Q: What does r2SCAN+U give for rhombohedral Cr1 F6 Rh1 (space group R$\bar{3}$)?
A: The net magnetic moment is 3.00 μB/formula unit.

Task: estimate the r²SCAN result for Nb2BS (space group P63/mmc).
Answer: total spin moment 0.00 μB per formula unit

Q: What does AM05 give for rhombohedral Au1 Fe1 O6 Sr2 (space group R$\bar{3}$) (remark: not the ground state)?
A: The magnetic moment is 3.63 μB/formula unit.

Task: estimate the r²SCAN result for Cu3Ru4O12 (space group Im-3).
Answer: magnetic moment per formula unit 7.00 μB

Q: What does GGA-PBE give for tetragonal F2 Ge1 (space group P4$_{1}$2$_{1}$2)?
A: The net magnetisation per formula unit is 0.00 μ_B.

Task: estimate the r²SCAN result for cubic Co1 Fe7 (space group Im$\bar{3}$m).
Answer: total spin moment 20.19 μB/formula unit

Q: What does r2SCAN+rVV10 give for monoclinic Bi1 Br6 Rb3 (space group P2$_{1}$/c)?
A: The net magnetic moment is 0.00 μB per formula unit.

Q: What does r²SCAN give for orthorhombic Ge1 Na1 O4 Rh1 (space group Imma)?
A: The magnetic moment is 0.00 μB per formula unit.

Task: estimate the DFT-LDA result for L12 Fe$_{3}$Pt.
Answer: magnetic moment 8.04 μB/formula unit

Q: What does r²SCAN give for tetragonal Ca1 Co1 Cu1 Ge2 (space group I$\bar{4}$m2)?
A: The magnetic moment is 0.00 μB/formula unit.

Task: estimate the r²SCAN result for tetragonal Sb2 Sc1 Ti3 (space group I4mm).
Answer: total magnetic moment 1.18 μB per formula unit

Task: estimate the r²SCAN result for tetragonal Mn5 N2 Ni1 Sn2 (space group I4/mmm) (remark: another spin order may be lower).
Answer: magnetic moment 17.16 μB per formula unit

Task: estimate the GGA-PBE result for orthorhombic B1 Co1 Cr1 (space group Ima2).
Answer: total spin moment 0.00 μB per formula unit

Q: What does r²SCAN give for Cr2CoH5 (space group I4mm)?
A: The total magnetic moment is 8.0 μB/formula unit.

Q: What does r²SCAN give for tetragonal Ni1 Ru4 Zr5 (space group P4/mmm)?
A: The net magnetic moment is 0.00 μB/formula unit.

Task: estimate the GGA-PBEsol result for cubic Ge6 Os7 Sc4 (space group Im$\bar{3}$m).
Answer: total magnetic moment 0.00 μB per formula unit

Task: estimate the r2SCAN+rVV10 result for PdPt3 (space group Pm-3m).
Answer: net moment per formula unit 0.00 μB

Q: What does r2SCAN+rVV10 give for orthorhombic Bi8 Cs1 Ni8 (space group Cmmm)?
A: The magnetic moment per formula unit is 0.00 μB.

Task: estimate the HSE result for Cr3Pt12Al (space group P4/mmm).
Answer: magnetic moment 8.25 μB per formula unit

Q: What does r²SCAN give for tetragonal B1 Ni4 Si1 (space group P4/nbm)?
A: The total magnetic moment per formula unit is 0.00 μB.

Task: estimate the r²SCAN result for CrFeNi3 (space group C2/m).
Answer: total magnetic moment 0.00 μB per formula unit

Q: What does r²SCAN give for tetragonal Al4 Lu1 Mn2 (space group I4/mmm)?
A: The net moment per formula unit is 0.00 μB.

Task: estimate the DFT-LDA result for monoclinic Ni1 Pd3 Rh1 (space group Cm) (remark: another spin order may be lower).
Answer: net moment per formula unit 1.62 μB

Q: What does r²SCAN give for rhombohedral Gd2 Se1 Te2 (space group R$\bar{3}$m)?
A: The total spin moment is 0.00 μB/formula unit.

Task: estimate the r²SCAN result for monoclinic Ba1 Nb2 O8 Ra2 (space group C2/c).
Answer: total magnetic moment per formula unit 0.00 μB

Q: What does r2SCAN+U give for cubic Ca2 Fe2 O7 (space group Fd$\bar{3}$m)?
A: The total magnetic moment is 6.00 μB/formula unit.

Task: estimate the GGA-PBEsol result for HfCo2Sn (space group Pm-3m) (remark: doubtful; another spin order may be lower).
Answer: total spin moment 1.25 μB per formula unit

Task: estimate the r2SCAN+rVV10 result for monoclinic O5 Pb2 W1 (space group P2$_{1}$/c).
Answer: net moment 0.00 μB/formula unit

Task: estimate the r²SCAN result for Rb3Pd9Ge4Si2 (space group Imma).
Answer: total magnetic moment 0.00 μB/formula unit

Q: What does r2SCAN+rVV10 give for orthorhombic Hf1 O6 Sn2 (space group Pbcn)?
A: The net moment per formula unit is 0.00 μB.

Task: estimate the r2SCAN+rVV10 result for monoclinic F7 Hf1 Sm1 (space group P2$_{1}$) (remark: 4f moments left out).
Answer: magnetic moment 0.00 μB per formula unit

Q: What does r²SCAN give for cubic B1 Co6 Sn2 (space group Fm$\bar{3}$m)?
A: The total spin moment is 0.00 μB per formula unit.